1. monoclinic Sr2GdRuO6 (C2/m, no. 12): r2SCAN shifted to the HSE06 gap calculated absorption onset relative to the band gap 0.61 eV, photon energy hν at the 10 per micron onset of direct absorption 3.08 eV, α at 589 nm (direct transitions only) 0.00 per μm, ideal solar conversion efficiency of a 0.5 micron thick PV cell without phonon-assisted absorption 5.5 %
2. trigonal NaAgPuBr6 (P-31c, no. 163): r2SCAN+rVV10 shifted to the HSE06 gap calculated absorption onset relative to the band gap 0.12 eV, photon energy hν at the 10 per micron onset of direct absorption 2.06 eV, α at 589 nm (direct transitions only) 15 per μm, ideal solar conversion efficiency of a 0.5 micron thick PV cell without phonon-assisted absorption 27.0 %
3. tetragonal Ti4BCl6 (P-42_1m, no. 113): r2SCAN+U shifted to the HSE06 gap calculated absorption onset relative to the band gap 0.04 eV, photon energy hν at the 10 per micron onset of direct absorption 1.24 eV, α at 589 nm (direct transitions only) 44 per μm, ideal solar conversion efficiency of a 0.5 micron thick PV cell without phonon-assisted absorption 19.5 %
4. Hg5CrO6 (C2/c): r2SCAN+U shifted to the HSE06 gap calculated absorption onset relative to the band gap 0.41 eV, photon energy hν at the 10 per micron onset of direct absorption 2.91 eV, α at 589 nm (direct transitions only) 0.00 per μm, ideal solar conversion efficiency of a 0.5 micron thick PV cell without phonon-assisted absorption 11.7 %